tetragonal Al2Fe2IrRuTi2 [P-4m2, no. 115]; r²SCAN; N(EF) including spin-orbit coupling: 0.35 per eV per atom; cohesive energy including spin-orbit coupling: 5.43 eV atom⁻¹
hexagonal AuN3Sc4 [P63/mmc, no. 194]; r²SCAN; N(EF) including spin-orbit coupling: 0.36 per eV per atom
hexagonal CoTh6Tl2 [P-62m, no. 189]; r²SCAN; N(EF) including spin-orbit coupling: 1.05 per eV per atom
Ca3Au2As [P-3m1]; r²SCAN; N(EF) including spin-orbit coupling: 0.43 per eV per atom
orthorhombic Au7Cu5La [Imm2, no. 44]; r²SCAN; N(EF) including spin-orbit coupling: 0.30 per eV per atom
monoclinic UFeGe [P21/m]; r²SCAN; N(EF) including spin-orbit coupling: 0.65 per eV per atom
La2Rh3CuSn4 [P-4m2]; r²SCAN; N(EF) including spin-orbit coupling: 0.67 per eV per atom
NbFe4Au [F-43m]; r²SCAN; N(EF) including spin-orbit coupling: 0.95 per eV per atom
monoclinic AsAuPd6 [C2/m, no. 12]; r²SCAN; N(EF) including spin-orbit coupling: 0.53 per eV per atom